First-principles data

hexagonal ZnS, for T = 300 K
functional: DFT (r2SCAN)
lattice component of thermal conductivity (κ_l): 37 W/m-K
κ_L (isotopically pure): 41 W/m-K
lattice thermal conductivity κ_L for 100 nm grains: 11 W/m-K
phonon thermal diffusivity: 19 mm²/s
isochoric volumetric heat capacity: 1.91 MJ/(m³ K)
heat-capacity-weighted anharmonic phonon linewidth as a percentage of frequency: 1.8
expt.: ZnS (zincblende, F-43m): thermal conductivity = 0.26 W/(cm K) (300 K)

KTlS (space group P21/m)
functional: r²SCAN+rVV10
n-type DOS effective mass: 1.0 m_0
conduction band effective density of states N_c at 300 K: 2.5e+19 per cm³
energy separation between the two lowest conduction bands: 0.89 eV
effective hole mass: 1.0 m_0
m_h* (DOS): 1.8 m_0
effective density of states for holes at T = 300 K: 6.3e+19 per cm³

Ca2Ge(001) [Pnma]/Ag2BaSnSe4(001) [I222] junction
functional: r²SCAN+rVV10
work of separation: 1.25 J/m^2
shortest nearest-neighbor distance across the interface: 2.50 Å
interfacial dipole: -1.91 eV

V5Mn4Co (space group P4/mmm)
functional: DFT (r2SCAN)
V 3d orbital occupancy per atom: 3.9
V 3d-band center vs. E_F (occupied states): -2.06 eV
Mn 3d orbital occupancy per atom: 5.8
Mn 3d-band center vs. E_F (occupied states): -2.55 eV
Co 3d orbital occupancy per atom: 7.8
Co 3d-band center vs. E_F (occupied states): -2.51 eV

Ca12Zn6Ga (space group Im-3)
functional: DFT (r2SCAN)
Ca 3d projected DOS at the Fermi level (states/eV per Ca atom): 0.42
Zn 3d projected DOS at the Fermi level (states/eV per Zn atom): 0.004
Ga 4s projected DOS at the Fermi level (states/eV per Ga atom): 0.007
Ga 4p projected DOS at the Fermi level (states/eV per Ga atom): 0.71

ordered In0.5Al0.5O (space group R-3m)
functional: DFT (r2SCAN)
σ_abs/V for a small spherical nanoparticle in water at λ = 400–700 nm: 7.7 μm²/μm³
σ_abs/V for a small spherical nanoparticle in water at λ = 700–1350 nm: 3.3 μm²/μm³

BaCa5Au6 (space group P2/m)
functional: DFT (r2SCAN)
E_f: -0.78 eV per atom

LaScO3/YLuO3 heterojunction on a (001) LaScO3 substrate
functional: a dielectric-dependent hybrid + SOC
valence band offset E_v(LaScO3) − E_v(YLuO3): -0.358 eV
calculated band gap of LaScO3: 6.168 eV
calculated band gap of YLuO3: 6.366 eV

SrZn2O3 (space group Immm), for T = 300 K
functional: DFT (r2SCAN)
lattice thermal conductivity along the a axis: 4.5 W/m-K
b-direction phonon thermal conductivity k_ph: 5.0 W/m-K
lattice thermal conductivity κ_l in the c direction: 4.1 W/m-K

InOF (space group Fddd), F_O–O_F double antisite, charge: 0
functional: DFT (r2SCAN)
defect formation energy E_form of a closely spaced antisite pair: 0.77 eV

BeSiP2 (space group I-42d)
functional: HSE06 + SOC
relaxation-time-normalized electrical conductivity of the undoped crystal at 900 K: 0.00014 ×10¹⁸ per Ω m s

Hf0.47Si0.31Zr0.22Ox glass
functional: r²SCAN+rVV10
remark: a learned potential made the glass
material density: 6.32 g/cc

PdP2 (space group C2/c)
functional: DFT (r2SCAN)
E_hull: 0.0 meV atom⁻¹
cohesive energy of the solid: 4.12 eV per atom
D_calc: 5.52 g/cc
expt.: density = 5.631 g/cm³ (monoclinic, single crystal, X-ray density, single-crystal X-ray diffraction)

PdNi2B (space group Cmcm), (010)-oriented surface, t_film = 8.3 Å
functional: hybrid DFT (HSE06)
calculated energy gap: 0.00 eV

ReTeS (space group F-43m), (100) surface
functional: r²SCAN+rVV10
surface energy σ: 0.78 J/m^2

YScO3 (space group Pnma), N on O's site, site 8d at 0.19 0.57 0.69, in the growth that favours it most
functional: r²SCAN with HSE06 band edges
remark: further charges may be stable
ΔE_f(q = +3) with the Fermi energy at the VBM: -2.00 eV
ΔE_f(q = +2) with the Fermi energy at the VBM: -1.05 eV
ΔE_f(q = 0) with the Fermi energy at the VBM: 2.36 eV
ΔE_f(q = -1) with the Fermi energy at the VBM: 4.45 eV

CaMg2AsSb (space group P3m1)
functional: DFT (r2SCAN)
lattice parameter a: 4.505 Å
c: 7.358 Å
D_calc: 3.664 g/cc
mean NN distance: 2.808 Å

FeCo8 (space group I4/mmm)
functional: DFT (r2SCAN)
average QTAIM atomic volume of Fe: 10.7 Å3
average QTAIM atomic volume of Co: 11.0 Å3

Ru2O2F5 (space group P-1)
functional: DFT (r2SCAN)
calculated energy gap: 0.11 eV

Rb2PbSnO4 (space group Pmn21)
functional: r²SCAN + SOC
VB spin splitting: 5 meV
magnitude of the conduction-band spin splitting: 69 meV
spin-splitting parameter α of the conduction band: 0.52 eV Å

In6GaAlSb8 (space group R3m)
functional: SG4
remark: doubtful: it includes the strain energy of another functional's geometry
E_f: -0.01 eV per atom

KCuSbI6 (space group C2)
functional: r²SCAN+U+rVV10
V_zz(K): -0.95 ×10²¹ V/m²
η_Q(K): 0.21
magnitude of the K quadrupole coupling constant: 1.38 MHz
highest-frequency K NQR line: 0.696 MHz
V_zz(Cu): -2.15 ×10²¹ V/m²
η_Q(Cu): 0.93

Tl2CaUSe4 (space group P2/m)
functional: r²SCAN+rVV10
U-site μ_spin magnitude (incl. SOC): 1.88 μ_B
total m_s (with SOC): 1.91 μB per formula unit

Ra2MgF6 (space group I4/mmm)
functional: DFT (r2SCAN)
F 2p orbital occupancy per atom: 5.8
normalized first moment of the occupied F 2p projected density of states about the VBM: -1.28 eV